When OV⁰ in 3C-SiC at (+0.3, +0.3, −1)% strain is calculated with ΔSCF r2SCAN, the 0–0 transition energy is 1.124 eV.
We ran ΔSCF with r2SCAN (spin-purified singlet) on hBN with C on B(1,1) N(0,0) N(1,0) and O on N(0,1) at (+3, +3)% strain and found that its 0–0 transition energy is 2.833 eV.